Computed values

Formula & Space group & Functional & Density of states N(E) averaged over approximately E$_{F}$ ± 0.2 eV [states/eV per atom] & ⟨v$_{F}$⟩ [10⁵ m/s] \\
\hline
Cd$_{2}$STe & R$\bar{3}$m & LAK & 0.170 & 4.305 \\